DFT results

[RPA+ on HSE06's orbitals] rock-salt CsF, Cs vacancy diffusion, -1 charge state: migration barrier (one hop, over the shortest distance, 4.25 Å) = 0.72 eV
[r2SCAN+U] Fe3V2Sb(PO4)6 (space group R3): electron density of states mass = 19 m_e, effective density of conduction states at 300 K = 2.1e+21 per cm³, distance to the next conduction band of its spin = 0.00 eV, distance to the conduction bottom of the other spin = 0.09 eV, hole density of states mass = 22 m_e, effective density of valence states at 300 K = 2.5e+21 per cm³
[r2SCAN+rVV10] Ba3AlP3 (space group Cmce), 600 K: frequency below which heat is carried in 100 nm grains (50%) = 35 cm-1, frequency below which heat is carried in 100 nm grains (90%) = 86 cm-1
[DFT (r2SCAN)] WPt9Al2 (space group P4/mmm): colour CIELAB (L*) = 83, colour CIELAB (a*) = -1, colour CIELAB (b*) = 1, colour CIELAB (C*) = 2
[hybrid DFT (HSE06)] Ca3SbAs (space group Cmce): computed band gap = 0.26 eV
[DFT (r2SCAN)] LuV6S8 (space group P2/c): volume = 17.3 Å³/atom
[hybrid DFT (HSE06)] SrErCuS3 (space group Cmcm) (remark: 4f levels left out): computed least direct gap = 2.47 eV
[r2SCAN + spin-orbit coupling] V2O2F3 (space group P-1): spin magnetisation = 0.46 T
[PET-OMat-S (machine-learned potential)] Hf5Si (space group R32) (remark: without LO-TO splitting): highest zone-center phonon = 313 cm-1
[OFR2] KLu2NbO6 (space group R3): volume = 13.9 Å³/atom
[r2SCAN shifted to the HSE06 gap + spin-orbit coupling] Cs2PbGeBr6 (space group Fm-3m): direct absorption at 589 nm = 9.8 per μm, efficiency of an ideal solar cell 0.5 μm thick by direct absorption = 20.0 %
[r2SCAN + spin-orbit coupling] Ir6Sn5B2 (space group P-62m), electrons (remark: The undoped crystal's own electrons and holes change the coefficient by 10 μV/K or more up to 10²¹ per cm³ at 300 K, up to 10²¹ at 600 K and up to 10²¹ at 900 K, and the second set's often at heavier doping and lower temperature too. Those values, of which some even have their sign reversed, hang on the overlap, and on giving electrons and holes the same relaxation time. r2SCAN can close a real gap. HSE06 gives these bands no gap): highest power factor over relaxation time (300 K) = 0.33 ×10¹⁰ W/(m K² s), highest power factor over relaxation time (600 K) = 0.0087 ×10¹⁰ W/(m K² s)